According to r²SCAN, monoclinic Rb2IrO3 [P2_1/m] (remark: the magnetic order is undecided) has a total spin moment of 0.00 μB/formula unit.
At the r²SCAN level, tetragonal CsPtF4 [P4/mmm] shows a net magnetic moment per formula unit of 0.00 μB.